rhombohedral Sc₂SbAsO₆ [R3m] by r²SCAN (remark: without LO-TO splitting) => highest zone-center phonon 762 cm⁻¹